Calculated properties

Sr2PI (P-3m1) was studied in PET-OMat-S (machine-learned potential) (remark: without LO-TO splitting), where its ω$_{max}$(Γ) equals 232 cm⁻¹.
ZrIrPdZn (I$\bar{4}$m2, tetragonal) was studied in r2SCAN meta-GGA (remark: metallic, and in good metals electrons carry most of the heat), where its bulk-to-shear modulus ratio equals 2.80, its v$_{l}$ equals 4.82 km/s, its transverse sound velocity equals 2.37 km/s, its average sound velocity equals 2.66 km/s, its Debye characteristic temperature equals 316 K and its minimum lattice thermal conductivity equals 0.84 W/m-K.
Within r2SCAN meta-GGA, BaNiRhSn$_{2}$ (I$\bar{4}$m2, tetragonal) is found to have an average Bader charge of Ba of 1.30 e, an average Bader charge of Ni of -0.36 e, an average Bader charge of Rh of -0.84 e and an average Bader charge of Sn of -0.05 e.
amorphous C62N16Si14H8 at 2.370 g/cm³ was studied in r2SCAN+rVV10 (remark: a learned potential made the glass; this method failed its lab check; its conductivities tend to be low), where its k$_{AF}$ (T = 300 K) equals 1.23 W/m-K and its thermal diffusivity α at 300 K equals 0.664 mm²/s.
C12H36Br2P4Tc (I-42m) (at 3 GPa) was studied in DFT (PBEsol), where its calculated energy gap equals 0.0 eV.
Within r2SCAN meta-GGA, CdZn2STe2 (C222) (+2% biaxial strain in the (001) plane, other dimensions held) is found to have a strain-induced change in total energy of 7.306 meV/atom and a mean in-plane stress (negative in compression) of 2.263 GPa.
V$_{2}$SiSe$_{5}$ (P$\bar{1}$, triclinic) was studied in r2SCAN+rVV10 (remark: the magnetic order is undecided), where its largest local moment equals 2.04 μ_B and its modulus of the electron spin polarization P(E$_{F}$) equals 100 %.
Mg$_{3}$Zr$_{2}$Cu$_{4}$ (P$\bar{3}$m1, trigonal) was studied in r2SCAN meta-GGA, where its bulk modulus equals 94 GPa.